DFT results

Ga3Ru4Ti2 in #164 was studied in r²SCAN, where its spectral position of the reflectivity minimum equals 450 nm and its reflectivity at the bottom of the spectral dip equals 55 %.
Within r2SCAN+U, CaFeTiP3O12 in #161 is found to have a ⟨V_Bader⟩(Ca) of 13.2 Å^3, a ⟨V_Bader⟩(Fe) of 7.3 Å^3, a ⟨V_Bader⟩(Ti) of 6.9 Å^3, a ⟨V_Bader⟩(P) of 2.8 Å^3 and a ⟨V_Bader⟩(O) of 16.0 Å^3.
Within r²SCAN, zinc blende beryllium sulphide is found to have an ε∞ of 4.94, an ε_ion of 2.12, an index of refraction of 2.22, a n_max − n_min of 0.000, a normal-incidence reflectivity from ε∞ of 0.144 and an electronic polarizability of 3.91 Å³ per formula unit.
Within r²SCAN, C54 titanium disilicide in #70 is found to have a relative increase in electrical resistivity with temperature at 300 K of 0.42 % per K, a 77 K resistivity of 0.73 micro-ohm cm, an electrical resistivity ρ at 300 K of a 8 nm wire oriented along the most favourable of the three axes of 22 micro-ohm cm, an electronic mean free path λ at T = 300 K weighted by contribution to the current of 12 nm, a Drude lifetime τD at T = 300 K of 15 fs and a carrier thermal conductivity at 300 K according to the Wiedemann–Franz law of 66 W/(m K).
cubic TmMg(100) on hexagonal MoN(10-10) was studied in r2SCAN+rVV10, where its separation work equals 3.73 J/m², its closest atomic contact across the interface equals 2.21 Å and its work function of TmMg minus that of MoN equals -1.31 eV.
Within perturbation theory (r2SCAN), NbAu3Te4 in #42 is found to have an electronic contribution to the dielectric constant as entered in AMSET of 12.7.
CsZnSnCl5 in C2/c was studied in r2SCAN+rVV10, where its energy above the hull (EAH) equals 61 meV per atom, its cohesive energy per atom equals 3.13 eV/atom, its mass per unit volume equals 3.21 g/cm^3 and its DFT+SOC formation energy equals -1.560 eV/atom.
Zn4NiLa in #187 was studied in r²SCAN, where its CIELAB lightness L* equals 79, its colour parameter a* equals -5, its b* coordinate in CIELAB colour space equals 0.00 and its C*ab equals 5.